DFT results

r²SCAN+SOC gives Al₃Pt₂Mo₂Ti (P4mm, #99) a density of states within about 0.2 eV of the Fermi energy of 0.487 states/eV per atom.

TASK gives a (001) slab of Sc₂As (P4/nmm, #129) (14.8 Å thin film) a density of states within about 0.2 eV of the Fermi energy of 0.851 states/eV per atom.

GGA-PBEsol gives Rh₄YMg (F4̄3m, #216) a density of states within about 0.2 eV of the Fermi energy of 0.809 states/eV per atom, an arithmetic mean of the Voigt and Reuss shear moduli of 70.71 GPa, a VRH-averaged elastic modulus E of 186.6 GPa, a C11 of 240.2 GPa, a C12 of 138.6 GPa and a C44 of 88.28 GPa.

WC predicts that Ti₅Zn (P6̄m2, #187) has a density of states within about 0.2 eV of the Fermi energy of 0.961 states/eV per atom.

mBEEF predicts that a (110) slab of AgMgSr₂ (P4/mmm, #123) (11.1 Å thin film) (remark: doubtful) has a density of states within about 0.2 eV of the Fermi energy of 0.805 states/eV per atom.

GGA-PBEsol predicts that Sc₄CuC₂S (P6̄m2, #187) has a density of states within about 0.2 eV of the Fermi energy of 0.469 states/eV per atom, an arithmetic mean of the Voigt and Reuss shear moduli of 57.16 GPa, a VRH-averaged elastic modulus E of 146.8 GPa, a C11 of 213.1 GPa, a C12 of 78.04 GPa and a C13 of 63.96 GPa.

rev-vdW-DF2 gives IrRuSc₂ (Fm3̄m, #225) a density of states within about 0.2 eV of the Fermi energy of 0.446 states/eV per atom, a mean Fermi speed of 7.510 10⁵ m/s, an arithmetic mean of the Voigt and Reuss shear moduli of 77.48 GPa, a VRH-averaged elastic modulus E of 201.1 GPa, a C11 of 285.5 GPa and a C12 of 105.8 GPa.

LDA+SOC gives SnInSb (F4̄3m, #216) (fixed AgSnSb cell) a density of states within about 0.2 eV of the Fermi energy of 0.580 states/eV per atom and a mean Fermi speed of 10.19 10⁵ m/s.

GGA-PBEsol predicts that the (001) surface of BaAgSi (P213) (10.2 Å film) has a density of states within about 0.2 eV of the Fermi energy of 0.595 states/eV per atom.

HSE03 gives Cu₂Pt₂Co₃ (C2/m, #12) a density of states within about 0.2 eV of the Fermi energy of 0.353 states/eV per atom, a degree of spin polarisation around EF of -39.08 % and a maximum local spin moment of 2.213 μB.

HSEsol gives SnGdN (P4/nmm, #129) (P = 1 GPa) a density of states within about 0.2 eV of the Fermi energy of 0.364 states/eV per atom, a degree of spin polarisation around EF of 33.75 % and a maximum local spin moment of 6.915 μB.

rSCAN gives Al₂RhRu (P4/mmm, #123) a density of states within about 0.2 eV of the Fermi energy of 0.356 states/eV per atom and a mean Fermi speed of 6.501 10⁵ m/s.

MS2 gives BaAuIn2Si (I4mm) a density of states within about 0.2 eV of the Fermi energy of 0.328 states/eV per atom.

r²SCAN+SOC gives GaV₂Ge (P6₃/mmc, #194) (remark: doubtful) a density of states within about 0.2 eV of the Fermi energy of 0.835 states/eV per atom.

HSE gives a (112̄0) slab of In₃Te₂ (R3̄m, #166) (8.6 Å thin film) a density of states within about 0.2 eV of the Fermi energy of 0.332 states/eV per atom.

GGA-PBEsol gives L12 Pt3Sn (Pm-3m) (+3.6% shear strain between [110] and [001]) a density of states within about 0.2 eV of the Fermi energy of 0.310 states/eV per atom, a mean Fermi speed of 3.015 10⁵ m/s, an energy difference ΔE with respect to the unstrained lattice of 4.909 meV/atom and a shear stress component of 2.850 GPa.

MVS predicts that Np (Pnma) has a density of states within about 0.2 eV of the Fermi energy of 1.795 states/eV per atom.

BEEF-vdW gives PtAuRuTi (Pmmm, #47) a density of states within about 0.2 eV of the Fermi energy of 0.762 states/eV per atom and a mean Fermi speed of 3.002 10⁵ m/s.

HSE06+D3(BJ) predicts that ZrTe2 (R-3m) has a density of states within about 0.2 eV of the Fermi energy of 0.203 states/eV per atom and a mean Fermi speed of 5.894 10⁵ m/s.

r²SCAN predicts that the (110) surface of Ir2PtNiAl4 (P4mm) (10.4 Å film) has a density of states within about 0.2 eV of the Fermi energy of 0.459 states/eV per atom.

GGA-PBEsol predicts that a (001) slab of BiNiSe (P2₁3, #198) (12.3 Å thin film) has a density of states within about 0.2 eV of the Fermi energy of 0.529 states/eV per atom.

GGA-PBEsol predicts that Sn₄CuNi₂ (R3̄m, #166) (+2% equibiaxial strain in (0001), other strain components zero) has a density of states within about 0.2 eV of the Fermi energy of 0.382 states/eV per atom, an energy difference ΔE with respect to the unstrained lattice of 9.696 meV/atom and an average in-plane normal stress (+ tensile, − compressive) of 4.141 GPa.

LDA gives A15 Nb3Si (Pm-3n) (+1.2% biaxial strain in the (111) plane) a density of states within about 0.2 eV of the Fermi energy of 1.298 states/eV per atom, an energy difference ΔE with respect to the unstrained lattice of 4.156 meV/atom and an average in-plane normal stress (+ tensile, − compressive) of 3.404 GPa.

r²SCAN+D3(BJ)-ATM gives ZnPt₂Ba₂ (Immm, #71) a density of states within about 0.2 eV of the Fermi energy of 0.572 states/eV per atom.

r²SCAN gives Y5CoHg4 (P4/mmm) (at 0.5 GPa) a density of states within about 0.2 eV of the Fermi energy of 0.641 states/eV per atom, a degree of spin polarisation around EF of 1.82 % and a maximum local spin moment of 1.624 μB.

TASK predicts that AgF₂ (P2₁/c, #14) (-0.5% equibiaxial strain in (001)) has a density of states within about 0.2 eV of the Fermi energy of 0.406 states/eV per atom.

r²SCAN gives AlZnCuPd (F4̄3m, #216) a density of states within about 0.2 eV of the Fermi energy of 0.263 states/eV per atom and a mean Fermi speed of 12.10 10⁵ m/s.

r²SCAN+D3(BJ)-ATM+SOC predicts that tetragonal Pt₂Si (+1.2% equibiaxial strain in (100)) has a density of states within about 0.2 eV of the Fermi energy of 0.247 states/eV per atom, a mean Fermi speed of 10.16 10⁵ m/s, an energy difference ΔE with respect to the unstrained lattice of 3.523 meV/atom and an average in-plane normal stress (+ tensile, − compressive) of 2.903 GPa.

r²SCAN gives Ni₂Pt₂Fe₃Mn₃ (P4mm, #99) (P = 6 GPa) a density of states within about 0.2 eV of the Fermi energy of 0.644 states/eV per atom, a degree of spin polarisation around EF of -13.09 % and a maximum local spin moment of 3.767 μB.

GGA-PBEsol predicts that Ni2ZrGe2 (P4/nmm) has a density of states within about 0.2 eV of the Fermi energy of 0.511 states/eV per atom, an arithmetic mean of the Voigt and Reuss shear moduli of 51.91 GPa, a VRH-averaged elastic modulus E of 140.9 GPa, a C11 of 222.1 GPa, a C12 of 115.0 GPa and a C13 of 151.2 GPa.

GGA-PBEsol gives PdRu₃Sc₄ (Cmmm, #65) a density of states within about 0.2 eV of the Fermi energy of 0.510 states/eV per atom.

LDA gives AlCo₇ (Fm3̄m, #225) a density of states within about 0.2 eV of the Fermi energy of 1.473 states/eV per atom, a degree of spin polarisation around EF of -57.07 % and a maximum local spin moment of 1.415 μB.